CsNiCr2O8 (P-1) by r²SCAN+U shifted to the HSE06 gap => long-wavelength refractive index 2.17, clamped-ion dielectric permittivity ε(∞) 4.72, real refractive index (589 nm) 2.47, zero-frequency electronic birefringence Δn(0) 0.211, Δn at 589 nm 0.577, E_onset (direct absorption, α = 1/μm) 2.02 eV
Cs2PoBr2Cl4 (I4/mmm) by r²SCAN+rVV10 shifted to the HSE06 gap => long-wavelength refractive index 1.99, clamped-ion dielectric permittivity ε(∞) 3.97, real refractive index (589 nm) 2.08, zero-frequency electronic birefringence Δn(0) 0.118, Δn at 589 nm 0.163, reciprocal dispersive power 14
RaSr2F6 (I4/mmm) by r²SCAN shifted to the HSE06 gap => long-wavelength refractive index 1.49, clamped-ion dielectric permittivity ε(∞) 2.22, real refractive index (589 nm) 1.50, zero-frequency electronic birefringence Δn(0) 0.000, Δn at 589 nm 0.000, reciprocal dispersive power 99
Li2CaP2O7 (R32) by r²SCAN shifted to the HSE06 gap => long-wavelength refractive index 1.52, clamped-ion dielectric permittivity ε(∞) 2.31, real refractive index (589 nm) 1.53, zero-frequency electronic birefringence Δn(0) 0.001, Δn at 589 nm 0.000, reciprocal dispersive power 78
MnSnVF6 (P-31c) by r²SCAN+U shifted to the HSE06 gap => long-wavelength refractive index 1.67, clamped-ion dielectric permittivity ε(∞) 2.79, real refractive index (589 nm) 1.71, zero-frequency electronic birefringence Δn(0) 0.010, Δn at 589 nm 0.012, reciprocal dispersive power 23
Cs2PtBr2Cl4 (I4/mmm) by r²SCAN+rVV10 shifted to the HSE06 gap => long-wavelength refractive index 1.96, clamped-ion dielectric permittivity ε(∞) 3.86, real refractive index (589 nm) 2.06, zero-frequency electronic birefringence Δn(0) 0.115, Δn at 589 nm 0.164, E_onset (direct absorption, α = 1/μm) 3.32 eV
SrAs4 (P41212) by r²SCAN+rVV10 shifted to the HSE06 gap => long-wavelength refractive index 2.96, clamped-ion dielectric permittivity ε(∞) 8.74, real refractive index (589 nm) 3.78, zero-frequency electronic birefringence Δn(0) 0.090, Δn at 589 nm 0.285, E_onset (direct absorption, α = 1/μm) 1.85 eV
RbNa2SbO4 (I-42m) by r²SCAN shifted to the HSE06 gap => long-wavelength refractive index 1.66, clamped-ion dielectric permittivity ε(∞) 2.75, real refractive index (589 nm) 1.69, zero-frequency electronic birefringence Δn(0) 0.008, Δn at 589 nm 0.010, reciprocal dispersive power 31
C12H8BrFO (Cc) by r²SCAN+rVV10 shifted to the HSE06 gap => long-wavelength refractive index 1.80, clamped-ion dielectric permittivity ε(∞) 3.23, real refractive index (589 nm) 1.85, zero-frequency electronic birefringence Δn(0) 0.201, Δn at 589 nm 0.225, reciprocal dispersive power 22
ordered K0.5Na2.5Bi (P3m1) by r²SCAN+rVV10 shifted to the HSE06 gap => long-wavelength refractive index 3.18, clamped-ion dielectric permittivity ε(∞) 10.1, real refractive index (589 nm) 3.89, zero-frequency electronic birefringence Δn(0) 0.176, Δn at 589 nm 0.416, E_onset (direct absorption, α = 1/μm) 0.43 eV
CsLi4NbO5 (P-1) by r²SCAN shifted to the HSE06 gap => long-wavelength refractive index 1.84, clamped-ion dielectric permittivity ε(∞) 3.38, real refractive index (589 nm) 1.87, zero-frequency electronic birefringence Δn(0) 0.026, Δn at 589 nm 0.031, reciprocal dispersive power 36
Sr2MgTeO6 (C2/m) by r²SCAN shifted to the HSE06 gap => long-wavelength refractive index 1.83, clamped-ion dielectric permittivity ε(∞) 3.36, real refractive index (589 nm) 1.86, zero-frequency electronic birefringence Δn(0) 0.008, Δn at 589 nm 0.008, reciprocal dispersive power 52
NH4La(SO4)2 (P21/m) by r²SCAN shifted to the HSE06 gap => long-wavelength refractive index 1.60, clamped-ion dielectric permittivity ε(∞) 2.57, real refractive index (589 nm) 1.61, zero-frequency electronic birefringence Δn(0) 0.011, Δn at 589 nm 0.011, reciprocal dispersive power 82 [observed: NH4La(SO4)2 (phase not stated): refractive index 1.655 (least principal value)]
ordered Na1.5Li0.5ZrO3 (C2/m) by r²SCAN shifted to the HSE06 gap => long-wavelength refractive index 1.83, clamped-ion dielectric permittivity ε(∞) 3.36, real refractive index (589 nm) 1.86, zero-frequency electronic birefringence Δn(0) 0.080, Δn at 589 nm 0.086, reciprocal dispersive power 41
Cs2Bi2PaS6 (C2/m) by r²SCAN+rVV10 shifted to the HSE06 gap => long-wavelength refractive index 2.35, clamped-ion dielectric permittivity ε(∞) 5.52, real refractive index (589 nm) 2.51, zero-frequency electronic birefringence Δn(0) 0.218, Δn at 589 nm 0.321, E_onset (direct absorption, α = 1/μm) 2.22 eV
spinel MnSc2Se4 by r²SCAN shifted to the HSE06 gap => long-wavelength refractive index 2.65, clamped-ion dielectric permittivity ε(∞) 7.03, real refractive index (589 nm) 2.97, E_onset (direct absorption, α = 1/μm) 2.51 eV, computed energy difference ΔE (absorption onset minus band gap) 0.62 eV, E_onset (direct absorption, α = 10/μm) 2.95 eV
RbFe2Cl6 (C2) by r²SCAN+U+rVV10 shifted to the HSE06 gap => long-wavelength refractive index 1.73, clamped-ion dielectric permittivity ε(∞) 3.01, real refractive index (589 nm) 1.82, zero-frequency electronic birefringence Δn(0) 0.037, Δn at 589 nm 0.075, E_onset (direct absorption, α = 1/μm) 2.53 eV
Ba2PbB6O12 (R-3c) by r²SCAN shifted to the HSE06 gap => long-wavelength refractive index 1.72, clamped-ion dielectric permittivity ε(∞) 2.94, real refractive index (589 nm) 1.74, zero-frequency electronic birefringence Δn(0) 0.076, Δn at 589 nm 0.080, reciprocal dispersive power 46
NaInPo2 (I4/mcm) by r²SCAN+rVV10 shifted to the HSE06 gap => long-wavelength refractive index 3.31, clamped-ion dielectric permittivity ε(∞) 11.0, real refractive index (589 nm) 4.44, zero-frequency electronic birefringence Δn(0) 0.440, Δn at 589 nm 1.144, E_onset (direct absorption, α = 1/μm) 1.45 eV
MnO(SO4) (P-1) by r²SCAN+U shifted to the HSE06 gap => long-wavelength refractive index 2.90, clamped-ion dielectric permittivity ε(∞) 8.39, real refractive index (589 nm) 2.14, zero-frequency electronic birefringence Δn(0) 2.073, Δn at 589 nm 0.220, E_onset (direct absorption, α = 1/μm) 0.89 eV
CsBiIn2Cl6 (R3) by r²SCAN shifted to the HSE06 gap + spin-orbit coupling => long-wavelength refractive index 2.00, clamped-ion dielectric permittivity ε(∞) 4.01, real refractive index (589 nm) 2.11, zero-frequency electronic birefringence Δn(0) 0.011, Δn at 589 nm 0.016, reciprocal dispersive power 10
RbCu2ICl2 (P21/m) by r²SCAN+rVV10 shifted to the HSE06 gap => long-wavelength refractive index 1.94, clamped-ion dielectric permittivity ε(∞) 3.77, real refractive index (589 nm) 2.00, zero-frequency electronic birefringence Δn(0) 0.064, Δn at 589 nm 0.080, reciprocal dispersive power 23
ordered CeOBr0.75Cl0.25 (Amm2) by r²SCAN+rVV10 shifted to the HSE06 gap => long-wavelength refractive index 1.95, clamped-ion dielectric permittivity ε(∞) 3.80, real refractive index (589 nm) 1.98, zero-frequency electronic birefringence Δn(0) 0.040, Δn at 589 nm 0.043, reciprocal dispersive power 45
SmBr3 (Cmcm) by r²SCAN+rVV10 shifted to the HSE06 gap => long-wavelength refractive index 2.07, clamped-ion dielectric permittivity ε(∞) 4.28, real refractive index (589 nm) 2.13, zero-frequency electronic birefringence Δn(0) 0.100, Δn at 589 nm 0.112, reciprocal dispersive power 25